Simulation summary

CoNiAl2 (space group I4/mmm)
functional: WC
formation energy: -0.62 eV/atom

monoclinic dirubidium molybdate
functional: r2SCANh
formation energy: -2.25 eV/atom
experimental value: formation enthalpy -1493.7 kJ/mol

Cu2Pd5Mg (space group I4/mmm)
functional: DFT (r2SCAN)
formation energy: -0.27 eV/atom

Hf4Mg4SbAs3 (space group Amm2)
functional: optB88-vdW
remark: doubtful: it includes the strain energy of another functional's geometry
formation energy: -0.52 eV/atom

Al2Co3Zr (space group P4/mmm)
functional: DFT (r2SCAN)
formation energy: -0.38 eV/atom

AgBaSeI (space group R-3m)
functional: r2SCAN+rVV10
formation energy: -1.36 eV/atom

ZnNa2Ge2S6 (space group Cc)
functional: PBE+D3
formation energy: -0.75 eV/atom

BiPt8Ca3 (space group R3m)
functional: DFT (r2SCAN)
formation energy: -0.80 eV/atom

half-Heusler PbPdZr
functional: DFT (r2SCAN)
formation energy: -0.64 eV/atom

stannite-type copper cadmium tin selenide
functional: DFT (r2SCAN)
formation energy: -0.45 eV/atom

K2MgGeSe3S (space group Cm)
functional: MS-B86bl
formation energy: -0.99 eV/atom

ReNaO3 (space group P4/mbm)
functional: hybrid DFT (HSE06)
formation energy: -1.63 eV/atom

CdBiNaO4 (space group Imma)
functional: DFT (r2SCAN)
formation energy: -1.26 eV/atom

NaRbSiF6 (space group P312)
functional: DFT (r2SCAN)
formation energy: -3.36 eV/atom

LaGaSe2 (space group Pm)
functional: DFT (r2SCAN)
formation energy: -1.60 eV/atom

Au2Ag2Mg6Ba (space group Amm2)
functional: DFT-LDA
remark: doubtful: it includes the strain energy of another functional's geometry
formation energy: -0.40 eV/atom